Calculated properties

monoclinic HfO2, Nb-La pair (Nb_{Hf}–La_{Hf}) by PBE0 (remark: the host may rearrange around La_Hf(+1)) → binding energy of the complex (isolated defects minus complex) for (La_{Hf}–Nb_{Hf})•• formed from La_{Hf}• + Nb_{Hf}• 0.12 eV